First-principles data

Compound	Symmetry	Theory	MAE per unit volume [MJ/m³]	Magnetocrystalline anisotropy energy [meV per magnetic atom]	Spin part of the magnetisation [T]
Rh2CoTa	P4/mmm	r2SCAN with spin–orbit coupling	-1.67	-0.58	0.34